BiCrO4 (space group Fddd); r2SCAN+U; plasma frequency: 0.39 eV; √⟨v_F²⟩: 1.05 ×10⁵ m/s; ρ0 × λ: 380 ×10⁻¹⁶ Ω m²; minimum plasma frequency: 0.24 eV; maximum plasma frequency: 0.53 eV; resistivity scaling figure of merit ρλ for the best axis: 226 ×10⁻¹⁶ Ω m²